Q: What does r2SCAN give for orthorhombic Ga$_5$InZn$_2$ (space group Immm, No. 71)?
A: The energy above the convex hull is 83 meV/atom, the cohesive energy E$_c$ is 2.36 eV per atom, the D(E$_F$) is 0.33 per eV per atom, the unrenormalised electronic heat capacity coefficient is 6.32 mJ/(mol K²) and the crystallographic density D$_x$ is 6.66 g/cm3.

Task: estimate the r²SCAN, harmonic, at constant volume result for LuAl (space group Pm-3m).
Answer: constant-volume heat capacity at 298 K (r2SCAN, harmonic approximation) 46.8 J/(mol K)

Task: estimate the r2SCAN result for triclinic Ta$_2$BaF$_{12}$ (space group P1, No. 1).
Answer: vibrational entropy S$_{vib}$ at T = 50 K 74 J/(mol K), vibrational entropy S$_{vib}$ at T = 100 K 165 J/(mol K), vibrational entropy S$_{vib}$ at T = 200 K 316 J/(mol K), vibrational entropy S$_{vib}$ at T = 298 K 430 J/(mol K), vibrational entropy S$_{vib}$ at T = 600 K 664 J/(mol K) and vibrational entropy S$_{vib}$ at T = 1000 K 849 J/(mol K)

Task: estimate the PBEsol+DMFT result for a (110) film of Co2PtAl3 (about 8 Å thick (on the ordered crystal's own axes), with Si for the outermost Al).
Answer: coefficient of the T-linear term in the electronic heat capacity 18.180 mJ/(mol K²)

Task: estimate the PBEsol+DMFT result for hexagonal SnTi$_3$.
Answer: coefficient of the T-linear term in the electronic heat capacity 14.956 mJ/(mol K²)

Q: What does r2SCAN give for cubic Zn$_2$IrMn (space group Fm$\bar{3}$m, No. 225)?
A: The energy above the convex hull is 0.0 meV/atom, the cohesive energy E$_c$ is 3.64 eV per atom, the D(E$_F$) is 0.25 per eV per atom, the unrenormalised electronic heat capacity coefficient is 2.40 mJ/(mol K²), the crystallographic density D$_x$ is 11.45 g/cm3 and the formation energy per atom including spin-orbit coupling is -0.308 eV per atom.

Q: What does r2SCAN give for monoclinic ZnPd$_3$Ti (space group C2/c, No. 15)?
A: The energy above the convex hull is 47 meV/atom, the cohesive energy E$_c$ is 4.28 eV per atom, the D(E$_F$) is 0.45 per eV per atom, the unrenormalised electronic heat capacity coefficient is 5.35 mJ/(mol K²) and the crystallographic density D$_x$ is 9.80 g/cm3.

Q: What does r²SCAN+rVV10 give for rhombohedral VCrMn$_2$Te$_6$ (space group R3, No. 146)?
A: The energy above the convex hull is 40 meV/atom, the cohesive energy E$_c$ is 3.54 eV per atom, the D(E$_F$) is 0.31 per eV per atom, the unrenormalised electronic heat capacity coefficient is 7.2 mJ/(mol K²), the crystallographic density D$_x$ is 6.38 g/cm3 and the formation energy per atom including spin-orbit coupling is -0.469 eV per atom.

Q: What does r²SCAN+rVV10 give for Na4Sc3VTe8 (space group R-3m)?
A: The energy above the convex hull is 16 meV/atom, the cohesive energy E$_c$ is 3.87 eV per atom, the D(E$_F$) is 0.12 per eV per atom, the unrenormalised electronic heat capacity coefficient is 4.5 mJ/(mol K²), the crystallographic density D$_x$ is 4.84 g/cm3 and the formation energy per atom including spin-orbit coupling is -1.230 eV per atom.

Task: estimate the r2SCAN result for orthorhombic MgLiAsO$_4$ (space group Pnma, No. 62).
Answer: vibrational entropy S$_{vib}$ at T = 50 K 4.9 J/(mol K), vibrational entropy S$_{vib}$ at T = 100 K 23.1 J/(mol K), vibrational entropy S$_{vib}$ at T = 200 K 72.8 J/(mol K), vibrational entropy S$_{vib}$ at T = 298 K 117.6 J/(mol K), vibrational entropy S$_{vib}$ at T = 600 K 218.4 J/(mol K) and vibrational entropy S$_{vib}$ at T = 1000 K 302.4 J/(mol K)

Task: estimate the r2SCAN result for tetragonal Rh$_3$Nb$_2$Ta (space group P4/mmm, No. 123).
Answer: energy above the convex hull 29 meV/atom, cohesive energy E$_c$ 6.66 eV per atom, D(E$_F$) 0.76 per eV per atom, unrenormalised electronic heat capacity coefficient 10.74 mJ/(mol K²), crystallographic density D$_x$ 11.96 g/cm3 and formation energy per atom including spin-orbit coupling -0.471 eV per atom

Q: What does r2SCAN give for monoclinic TlVO$_2$(SO$_4$)·3H$_2$O (space group P2$_1$, No. 4)?
A: The vibrational entropy S$_{vib}$ at T = 50 K is 41 J/(mol K), the vibrational entropy S$_{vib}$ at T = 100 K is 104 J/(mol K), the vibrational entropy S$_{vib}$ at T = 200 K is 214 J/(mol K), the vibrational entropy S$_{vib}$ at T = 298 K is 306 J/(mol K), the vibrational entropy S$_{vib}$ at T = 600 K is 515 J/(mol K) and the vibrational entropy S$_{vib}$ at T = 1000 K is 700 J/(mol K).

Q: What does r2SCAN give for tetragonal Al$_5$Mn$_2$V (space group I4/mmm, No. 139)?
A: The energy above the convex hull is 31 meV/atom, the cohesive energy E$_c$ is 3.94 eV per atom, the D(E$_F$) is 0.39 per eV per atom, the unrenormalised electronic heat capacity coefficient is 7.36 mJ/(mol K²) and the crystallographic density D$_x$ is 4.37 g/cm3.

Task: estimate the r2SCAN result for tetragonal Ni$_2$Zr$_3$Hf (space group P4mm, No. 99).
Answer: energy above the convex hull 72 meV/atom, cohesive energy E$_c$ 5.70 eV per atom, D(E$_F$) 0.72 per eV per atom, unrenormalised electronic heat capacity coefficient 10.26 mJ/(mol K²), crystallographic density D$_x$ 8.60 g/cm3 and E$_{coh}$ with spin-orbit coupling 5.57 eV per atom

Q: What does r2SCAN give for hexagonal Mn$_{12}$Sm$_2$P$_7$ (space group P$\bar{6}$, No. 174)?
A: The energy above the convex hull is 0.0 meV/atom, the D(E$_F$) is 0.51 per eV per atom, the unrenormalised electronic heat capacity coefficient is 25.2 mJ/(mol K²), the crystallographic density D$_x$ is 6.44 g/cm3 and the net moment of the non-4f electrons is 0.00 μB per formula unit.

Task: estimate the r2SCAN result for hexagonal SnCuLu (space group P6$_3$/mmc, No. 194).
Answer: energy above the convex hull 90 meV/atom, cohesive energy E$_c$ 4.36 eV per atom, D(E$_F$) 0.31 per eV per atom, unrenormalised electronic heat capacity coefficient 2.16 mJ/(mol K²), crystallographic density D$_x$ 9.64 g/cm3 and formation energy per atom including spin-orbit coupling -0.527 eV per atom